{"compound": "In₂Ba₆NF", "space_group": "No. 225", "method": "r2SCAN+rVV10", "relative change in magnetic moment per unit volumetric strain, (dM/M)/(dV/V)": 1.17, "bulk modulus B [GPa]": 30.8}
{"compound": "TiMnCo4", "space_group": "F-43m", "method": "DFT (LDA)", "magnetization M [Bohr magnetons per atom]": 1.1}
{"compound": "C5H6NO3P", "space_group": "Pna21", "method": "r2SCAN+rVV10", "electron effective mass along the a axis [mₑ]": 2.3, "c-axis electron effective mass [mₑ]": 3.3, "me* along b [mₑ]": 7.9}
{"compound": "Mg3HfPd4", "space_group": "I4/mmm", "method": "DFT-r2SCAN", "bulk resistivity times mean free path along the axis where the product is largest [×10⁻¹⁶ Ω m²]": 10.3}